Y2Pd5Au in I4/mmm was studied in DFT (r2SCAN), where its Y 4d projected DOS at the Fermi level (states/eV per Y atom) equals 0.24, its Pd 4d projected DOS at the Fermi level (states/eV per Pd atom) equals 0.041 and its Au 5d projected DOS at the Fermi level (states/eV per Au atom) equals 0.011.
In3GaP4 in P-43m (at 600 K) was studied in DFT (r2SCAN), where its median mean free path of heat carriers equals 220 nm, its median v_g (heat carriers) equals 2.4 km/s and its median relaxation time τ of the heat carriers equals 78 ps.
MnRhZnGa in F-43m was studied in DFT (r2SCAN), where its reflectivity for light of wavelength 450 nm equals 36 %, its reflectivity for light of wavelength 550 nm equals 43 %, its reflectivity for light of wavelength 633 nm equals 44 % and its reflectivity for light of wavelength 650 nm equals 44 %.
ErCuW2O8 in P-1, No. 2 was studied in DFT (r2SCAN), where its G-modulus equals 53 GPa and its Young's modulus equals 135 GPa.
Within DFT (r2SCAN), SrZrSe3 in Pnma, No. 62 (under uniaxial strain of -1% in the [001] direction) is found to have a calculated lowest direct bandgap of 0.501 eV.
Within DFT (r2SCAN), Ti2Sb in Pnma, No. 62 is found to have a mean Ti Bader volume of 13.4 Å³ and a mean Sb Bader volume of 29.6 Å³.
P substituting for N (site 2 of 3) in Ga6Al2N3As5 in P1 (1 in 6) was studied in TM (remark: doubtful: it includes the strain energy of another functional's geometry), where its energy of substitution equals 0.26 eV.
Zr4VFe5 in P4/mmm, No. 123 was studied in DFT (r2SCAN), where its magnetic moment equals 0.27 μ_B/atom.